{"compound": "theta-Al2O3", "method": "AFQMC on the volume (against r²SCAN)", "relative change in cell volume on going from DFT to auxiliary-field QMC [%]": 0.9}